Calculated properties

hexagonal WMoSe₂Te₂ (P6̄m2) by r²SCAN+D3(BJ) -> unit cell volume 137.0 Å³, number of formula units Z 1, volume per atom 22.83 Å³
Sn3SSe2 (C2/m) by SOGGA -> unit-cell volume (12 atoms) 299.6 Å³
rhombohedral KZn₄Sb₃O₁₂ (R3) by r2SCAN -> cell volume V (hexagonal axes) 751.2 Å³, number of formula units Z 3
orthorhombic BiMoN₃ (Ama2) by PET-OMAD-S (machine-learned potential) -> unit cell volume 312.2 Å³, number of formula units Z 4
orthorhombic ScVO₄ (scandium vanadate) (Cmcm) by PBEsol -> unit-cell volume 311.2 Å³, number of formula units Z 4
Be3B11C2 (Cm) by r2SCAN -> conventional cell volume 231.4 Å³, number of formula units Z 2, volume per atom 7.230 Å³
Li2GeO3 (Cmc21) by r²SCANh -> conventional cell volume (24 atoms) 251.3 Å³
monoclinic ordered Sn₀.₅Ge₀.₅S₀.₅Te₀.₂₅Se₀.₂₅ (Pm) by rev-vdW-DF2 -> volume of the conventional unit cell (8 atoms) 202.8 Å³
Ra2SrCaBr8 (C2/m) by PBEsol -> unit cell volume (24 atoms) 837.9 Å³
Ba8O7(O2) (R-3m) by r2SCAN -> cell volume V (hexagonal axes) 1066 Å³, number of formula units Z 3
hexagonal K₄Na₂PAs (P6̄m2) by HSE06 -> unit cell volume 252.6 Å³, number of formula units Z 1, volume per atom 31.57 Å³
monoclinic Te₄As₃PSe₂ (Cm) by rVV10 -> conventional cell volume 551.3 Å³, number of formula units Z 2
InI2 (Pnna) by HSE06 -> cell volume 1132 Å³, number of formula units Z 8
orthorhombic PbZr₃C₂Ge₂ (Cmm2) by r2SCAN -> unit cell volume 356.0 Å³, number of atoms in the cell 16
monoclinic Y₄CoCuPd (P2/m) by SevenNet-l3i5 (machine-learned potential) -> volume of the unit cell (Z = 2) 327.6 Å³
orthorhombic NiTe₂ (nickel ditelluride) (Pnma) by PBEsol -> cell volume V 261.5 Å³, number of formula units Z 4